Computed values

wurtzite ZnO (P63mc), Al on Zn's site / r2SCAN with HSE06 band edges (remark: further charges may be stable) / (+1/0) defect level below the bottom of the conduction band 0.03 eV; vs experiment: ZnO (P63mc): defect level below the conduction band = 53 meV (for Al, donor, two-electron satellite photoluminescence)
Sm2Ti2O5S2 (I4/mmm), N on S's site / r2SCAN with HSE06 band edges (remark: further charges may be stable; 4f levels left out) / (0/−1) defect level below the bottom of the conduction band 1.73 eV
CaF2 (calcium fluoride) (Fm-3m, no. 225), substitutional vanadium impurity at the Ca site / DD-RSH-CAM / (+3/+2) defect level below the bottom of the conduction band 11.37 eV / (+2/+1) defect level above the top of the valence band 3.92 eV / (+2/+1) defect level below the bottom of the conduction band 9.42 eV / (+1/0) defect level above the top of the valence band 7.90 eV / (+1/0) defect level below the bottom of the conduction band 5.44 eV
Ba4Nb2TeO12 (R3m, no. 160), point defect Nb_{Te} / r2SCAN with HSE06 band edges / (+1/−1) defect level below the bottom of the conduction band 3.72 eV
Zr3N4 (zirconium nitride) (Pnma, no. 62), point defect O_{N}, 4c site (0.01, 0.25, 0.77) / r2SCAN with HSE06 band edges (remark: further charges may be stable) / (+1/0) defect level below the bottom of the conduction band 0.01 eV
4H-SiC (P63mc, no. 186), point defect N_{C}, on the 2b lattice site, (x, y, z) = (1/3, 2/3, 0.44) / r2SCAN with HSE06 band edges (remark: further charges may be stable) / (+1/0) defect level below the bottom of the conduction band 0.05 eV; vs experiment: SiC (4H, P63mc): defect level below the conduction band = 50 meV (for N, donor)
Al17O21N3 (P1, no. 1), point defect Fe_{Al}, crystallographic site 1a located at 0.0, 1.0, 0.51 / r2SCAN with HSE06 band edges / (+1/0) defect level below the bottom of the conduction band 5.37 eV / (0/−1) defect level above the top of the valence band 2.68 eV / (0/−1) defect level below the bottom of the conduction band 3.19 eV / (−1/−2) defect level above the top of the valence band 5.56 eV
Ca2Ta2O7 (calcium tantalum oxide) (C2/m, no. 12), point defect Ni_{Ta} / r2SCAN with HSE06 band edges (remark: further charges may be stable) / (+2/+1) defect level below the bottom of the conduction band 5.21 eV / (+1/0) defect level above the top of the valence band 1.34 eV / (+1/0) defect level below the bottom of the conduction band 4.91 eV / (0/−1) defect level above the top of the valence band 1.80 eV / (0/−1) defect level below the bottom of the conduction band 4.45 eV